Simulation summary

tungsten rhenium silicide W<sub>7</sub>ReSi<sub>4</sub> [P4/mmm, #123] by r2SCAN meta-GGA → B<sub>0</sub> 283 GPa
Ba6Au3Sb2As [Immm] by r2SCAN meta-GGA → B<sub>0</sub> 36 GPa
thorium nickel silicide ThNi<sub>2</sub>Si<sub>2</sub> [I4/mmm, #139] by r2SCAN meta-GGA → B<sub>0</sub> 160 GPa
bismuth indium sulfide BiInS [C2/m, #12] by r²SCAN+rVV10 → B<sub>0</sub> 20 GPa